Computed values

Q: What does r2SCAN+rVV10 give for Cl6 H1 Ru1 (C2/m)?
A: The net spin moment is 0.0 μB/atom.

Task: estimate the r2SCAN result for Mn1 Rh9 Sc2 (P4/mmm).
Answer: net spin moment 0.0 μB/atom